We ran r2SCAN+rVV10 on chalcopyrite MgSiP2 [I-42d] and found that its unit cell volume (16 atoms) is 330.7 Å³.
We ran r2SCAN+rVV10 on Cd2Ta2O7 [No. 227] and found that its unit cell volume is 1112 Å³ and its number of atoms in the cell is 88.
We ran r2SCAN+rVV10 on cubic perovskite SrNbO3 and found that its cell volume (5 atoms) is 65.31 Å³.
When Al5NP4 [No. 82] is calculated with GFN1-xTB (tight binding), the cell volume V (Z = 2) is 388.7 Å³.
When SbAsN2O2 [No. 1] is calculated with PBEsol, the cell volume is 104.6 Å³ and the number of atoms in the cell is 6.
We ran HSE06 on MnPtF6 [No. 148] and found that its conventional cell volume (hexagonal axes, 24 atoms) is 342.8 Å³ and its volume per atom is 14.28 Å³.
When Co(IO3)2 [P21] is calculated with r2SCAN+U, the unit-cell volume is 266.8 Å³ and the number of formula units Z is 2.
When 1T-HfS2 is calculated with PBE+D3(BJ), the unit cell volume is 64.67 Å³ and the number of formula units Z is 1.